Simulation summary

compound, symmetry, theory, result
Ba6Pt2HI3, C2/m, r²SCAN+rVV10, energy above hull (E_hull) 28 meV atom⁻¹; energy of cohesion 3.90 eV/atom; DOS at the Fermi level 0.71 per eV per atom; unenhanced Sommerfeld coefficient γ 20.2 mJ/(mol K²); ρ 5.97 g cm⁻³; ΔE_f with SOC -1.189 eV/atom
AgMn3Sn2S8, R3m, r2SCAN meta-GGA, energy above hull (E_hull) 64 meV atom⁻¹; energy of cohesion 3.71 eV/atom; DOS at the Fermi level 0.37 per eV per atom; unenhanced Sommerfeld coefficient γ 12.3 mJ/(mol K²); ρ 4.31 g cm⁻³; ΔE_f with SOC -0.655 eV/atom
tetragonal Sr2Ni4GeSb3, "P-4m2, tetragonal", r2SCAN meta-GGA, energy above hull (E_hull) 57 meV atom⁻¹; energy of cohesion 3.93 eV/atom; DOS at the Fermi level 0.54 per eV per atom; unenhanced Sommerfeld coefficient γ 12.8 mJ/(mol K²); ρ 7.13 g cm⁻³; ΔE_f with SOC -0.558 eV/atom
rhombohedral MnScSe3, "R-3, rhombohedral", r2SCAN meta-GGA, energy above hull (E_hull) 96 meV atom⁻¹; energy of cohesion 4.25 eV/atom; DOS at the Fermi level 0.37 per eV per atom; unenhanced Sommerfeld coefficient γ 4.30 mJ/(mol K²); ρ 4.94 g cm⁻³
MgPdGa, P-62m, r2SCAN meta-GGA, energy above hull (E_hull) 20 meV atom⁻¹; energy of cohesion 3.46 eV/atom; DOS at the Fermi level 0.34 per eV per atom; unenhanced Sommerfeld coefficient γ 2.40 mJ/(mol K²); ρ 6.82 g cm⁻³
orthorhombic La2AgAl, "Pmm2, orthorhombic", r2SCAN meta-GGA, energy above hull (E_hull) 47 meV atom⁻¹; energy of cohesion 3.90 eV/atom; DOS at the Fermi level 0.80 per eV per atom; unenhanced Sommerfeld coefficient γ 7.56 mJ/(mol K²); ρ 6.42 g cm⁻³
orthorhombic EuGe, "Cmcm, orthorhombic", r2SCAN meta-GGA, energy above hull (E_hull) 0.0 meV atom⁻¹; energy of cohesion 3.84 eV/atom; DOS at the Fermi level 0.76 per eV per atom; unenhanced Sommerfeld coefficient γ 3.58 mJ/(mol K²); ρ 7.13 g cm⁻³
tetragonal SrCoNiAs2, "I-4m2, tetragonal", r2SCAN meta-GGA, energy above hull (E_hull) 0.0 meV atom⁻¹; energy of cohesion 4.06 eV/atom; DOS at the Fermi level 0.52 per eV per atom; unenhanced Sommerfeld coefficient γ 6.05 mJ/(mol K²); ρ 6.45 g cm⁻³
Ba3In3Ga8, Immm, r2SCAN meta-GGA, energy above hull (E_hull) 95 meV atom⁻¹; energy of cohesion 3.00 eV/atom; DOS at the Fermi level 0.35 per eV per atom; unenhanced Sommerfeld coefficient γ 11.6 mJ/(mol K²); ρ 6.28 g cm⁻³
tetragonal Y5Al2Bi, "I4/mcm, tetragonal", r2SCAN meta-GGA, energy above hull (E_hull) 4 meV atom⁻¹; energy of cohesion 4.31 eV/atom; DOS at the Fermi level 0.72 per eV per atom; unenhanced Sommerfeld coefficient γ 13.68 mJ/(mol K²); ρ 5.31 g cm⁻³; ΔE_f with SOC -0.538 eV/atom
cubic V3Mn, "Pm-3n, cubic", r2SCAN meta-GGA, energy above hull (E_hull) 56 meV atom⁻¹; energy of cohesion 4.37 eV/atom; unenhanced Sommerfeld coefficient γ 9.88 mJ/(mol K²); ρ 6.61 g cm⁻³
orthorhombic Ba3Ga2Ge3, "Cmcm, orthorhombic", r2SCAN meta-GGA, energy above hull (E_hull) 61 meV atom⁻¹; energy of cohesion 3.53 eV/atom; DOS at the Fermi level 0.27 per eV per atom; unenhanced Sommerfeld coefficient γ 5.04 mJ/(mol K²); ρ 5.57 g cm⁻³
tetragonal MgPd5Sb, "P4/mmm, tetragonal", r2SCAN meta-GGA, energy above hull (E_hull) 0.0 meV atom⁻¹; energy of cohesion 4.04 eV/atom; DOS at the Fermi level 0.25 per eV per atom; unenhanced Sommerfeld coefficient γ 4.06 mJ/(mol K²); ρ 9.55 g cm⁻³; ΔE_f with SOC -0.502 eV/atom
BaNiGa4, Pmma, r2SCAN meta-GGA, energy above hull (E_hull) 71 meV atom⁻¹; energy of cohesion 3.44 eV/atom; DOS at the Fermi level 0.32 per eV per atom; unenhanced Sommerfeld coefficient γ 4.56 mJ/(mol K²); ρ 6.45 g cm⁻³
orthorhombic Zr5Mn4Ga, "Pmmm, orthorhombic", r2SCAN meta-GGA, energy above hull (E_hull) 132 meV atom⁻¹; energy of cohesion 4.55 eV/atom; DOS at the Fermi level 0.71 per eV per atom; unenhanced Sommerfeld coefficient γ 16.8 mJ/(mol K²); ρ 6.58 g cm⁻³
monoclinic Ni4CuGa, "C2/m, monoclinic", r2SCAN meta-GGA, energy above hull (E_hull) 95 meV atom⁻¹; energy of cohesion 4.31 eV/atom; DOS at the Fermi level 0.87 per eV per atom; unenhanced Sommerfeld coefficient γ 12.36 mJ/(mol K²); ρ 9.23 g cm⁻³